{"formula": "monoclinic Nb₂PdS₆", "sg": "C2/m, No. 12", "case": "dilute limit of Cr doping", "xc": "r2SCAN+rVV10", "remark": "it replaces Pd", "heat of solution at saturation [eV]": 1.04, "change of volume [Å³ per solute atom]": 0.4, "solute moment [μB]": 3.0}
{"formula": "V2C", "sg": "P-3m1", "case": "dilute Zn solute", "xc": "r2SCAN meta-GGA", "remark": "it replaces V", "heat of solution at saturation [eV]": 2.27, "change of volume [Å³ per solute atom]": 1.7}
{"formula": "AlB2-type YSi₂", "case": "dilute limit of Sn doping", "xc": "r2SCAN meta-GGA", "remark": "it replaces Si", "heat of solution at saturation [eV]": 1.02, "change of volume [Å³ per solute atom]": 16.3, "strongest binding with a neighbouring vacancy [eV]": 0.90}
{"formula": "L10 MnIr", "case": "dilute limit of W doping", "xc": "r2SCAN meta-GGA", "remark": "it replaces Mn", "heat of solution at saturation [eV]": 0.25, "change of volume [Å³ per solute atom]": 5.5, "solute moment [μB]": 0.1}
{"formula": "La3Ni3Zn", "sg": "Cmcm", "case": "dilute Mn solute", "xc": "r2SCAN meta-GGA", "remark": "it replaces Zn", "heat of solution at saturation [eV]": 0.32, "change of volume [Å³ per solute atom]": 2.4, "solute moment [μB]": 3.8}
{"formula": "gamma′-Cu₃Al", "case": "dilute limit of Ir doping", "xc": "r2SCAN meta-GGA", "remark": "it replaces Cu", "heat of solution at saturation [eV]": 0.84, "change of volume [Å³ per solute atom]": 3.4}
{"formula": "hexagonal ThAuSi", "sg": "P6̄m2, No. 187", "case": "dilute B-on-Si substitution", "xc": "r2SCAN meta-GGA", "heat of solution at saturation [eV]": 1.28, "change of volume [Å³ per solute atom]": -7.9}
{"formula": "rhombohedral Ti₅Si", "sg": "R32, No. 155", "case": "dilute limit of Ga doping", "xc": "r2SCAN meta-GGA", "remark": "it replaces Si", "heat of solution at saturation [eV]": -0.18, "change of volume [Å³ per solute atom]": 3.1}
{"formula": "tetragonal ScHf₄N₅", "sg": "I4/m, No. 87", "case": "dilute limit of Cu doping", "xc": "r2SCAN meta-GGA", "remark": "it replaces Hf", "heat of solution at saturation [eV]": 1.40, "change of volume [Å³ per solute atom]": -0.7}
{"formula": "ε-Fe2N", "sg": "P-31m", "case": "dilute Mo solute", "xc": "r2SCAN meta-GGA", "remark": "it replaces Fe", "heat of solution at saturation [eV]": 0.63, "change of volume [Å³ per solute atom]": 4.6, "solute moment [μB]": -0.3}
{"formula": "monoclinic Ca₄Ni₃C₅", "sg": "C2/m, No. 12", "case": "dilute limit of Co doping", "xc": "r2SCAN meta-GGA", "remark": "it replaces Ni", "heat of solution at saturation [eV]": 0.13, "change of volume [Å³ per solute atom]": 0.6, "solute moment [μB]": 1.3}
{"formula": "tetragonal CePd₂Si₂", "sg": "I4/mmm, No. 139", "case": "dilute limit of La doping", "xc": "r2SCAN meta-GGA", "remark": "it replaces Ce", "heat of solution at saturation [eV]": 0.01, "change of volume [Å³ per solute atom]": 2.5}